{"compound": "Au3Cs6H2Cl", "space_group": "C2/m", "method": "r²SCAN+rVV10", "unit cell volume [Å³]": 959.8, "number of atoms in the cell": 24, "volume per atom [Å³]": 39.99}
{"compound": "AlScMg2", "space_group": "P4/mmm", "method": "rVV10", "unit cell volume [Å³]": 81.82, "number of atoms in the cell": 4}
{"compound": "NiMo5Ta6", "space_group": "Immm", "method": "DFT-r2SCAN", "unit cell volume [Å³]": 391.2, "number of formula units Z": 2}
{"compound": "Cu3CdS4", "space_group": "P3m1", "method": "DFT (LDA)", "unit cell volume [Å³]": 144.4, "number of atoms in the cell": 8, "volume per atom [Å³]": 18.06}
{"compound": "cubic Laves phase Pt2Ca", "method": "DFT-PBE", "unit cell volume [Å³]": 458.6, "number of atoms in the cell": 24}
{"compound": "K3Nb3O12B2", "space_group": "P31m", "method": "DFT-r2SCAN", "unit cell volume [Å³]": 265.2, "number of formula units Z": 1}
{"compound": "SnZrS4", "space_group": "I-4", "method": "DFT-PBE", "remark": "doubtful: it relaxed to a cell whose proportions differ from the given one's by over 8%", "unit cell volume (Z = 2) [Å³]": 384.1}
{"compound": "BaThO3 (barium thorium oxide)", "space_group": "R-3c", "method": "DFT-r2SCAN", "unit cell volume (hexagonal axes) [Å³]": 551.1, "number of atoms in the cell": 30}
{"compound": "TiAuIn", "space_group": "F-43m", "method": "DFT-r2SCAN", "unit cell volume (12 atoms) [Å³]": 248.8, "volume per atom [Å³]": 20.73}
{"compound": "CeS", "space_group": "Fm-3m", "method": "revTPSS", "unit cell volume (8 atoms) [Å³]": 180.7, "volume per atom [Å³]": 22.59}
{"compound": "InCu2", "space_group": "Fd-3m", "method": "rMS-RPBEl", "unit cell volume [Å³]": 353.7, "number of formula units Z": 8}
{"compound": "RuCr2Sr6O12", "space_group": "C2/m", "method": "DFT-r2SCAN", "unit cell volume [Å³]": 553.6, "number of atoms in the cell": 42}
{"compound": "W4Nb2TaHf", "space_group": "C2/m", "method": "DFT-PBEsol", "unit cell volume [Å³]": 267.7, "number of formula units Z": 2}
{"compound": "vacancy-ordered double perovskite cesium hexachlorotungstate(IV)", "method": "revPBE", "unit cell volume (Z = 4) [Å³]": 1350}
{"compound": "Be2OsFe2Si3", "space_group": "P4/mmm", "method": "DFT-r2SCAN", "unit cell volume (Z = 1) [Å³]": 83.68, "volume per atom [Å³]": 10.46}
{"compound": "UPAs", "space_group": "P4/nmm", "method": "DFT-r2SCAN", "remark": "doubtful", "unit cell volume (6 atoms) [Å³]": 123.2}
{"compound": "Zn4CdCuO6", "space_group": "Cm", "method": "SevenNet-l3i5 (machine-learned potential)", "unit cell volume [Å³]": 313.0, "number of atoms in the cell": 24}
{"compound": "Au5Ag7", "space_group": "Pmm2", "method": "DFT-r2SCAN", "unit cell volume (12 atoms) [Å³]": 208.3}
{"compound": "V2O3", "space_group": "R-3m", "method": "DFT-PBEsol", "unit cell volume (hexagonal axes, 15 atoms) [Å³]": 271.8, "volume per atom [Å³]": 18.12}
{"compound": "TaAl3", "space_group": "P4/mmm", "method": "EAM (force field)", "remark": "doubtful: it relaxed to a cell whose proportions differ from the given one's by over 8%", "unit cell volume (4 atoms) [Å³]": 68.72, "volume per atom [Å³]": 17.18}
{"compound": "Al2Be3Rh4Co2", "space_group": "I4/mmm", "method": "DFT-PBEsol", "unit cell volume (22 atoms) [Å³]": 246.4}
{"compound": "FeO", "space_group": "I-4m2", "method": "r²SCAN+U", "unit cell volume [Å³]": 47.92, "number of formula units Z": 2}
{"compound": "AlPd2Ti", "space_group": "P6_3/mmc", "method": "DFT-PBEsol", "unit cell volume (Z = 2) [Å³]": 124.6}
{"compound": "Cs2Cd3Te4", "space_group": "Ibam", "method": "BLYP", "unit cell volume [Å³]": 1609, "number of formula units Z": 4, "volume per atom [Å³]": 44.70}